## In2TeS2 (I41md), holes
HSE06 + spin-orbit coupling results
Seebeck coefficient at 300 K (doping 1e+18 per cm³): 565 μV/K
Seebeck coefficient at 300 K (doping 1e+19 per cm³): 372 μV/K
Seebeck coefficient at 300 K (doping 1e+20 per cm³): 216 μV/K
Seebeck coefficient at 300 K (doping 1e+21 per cm³): 105 μV/K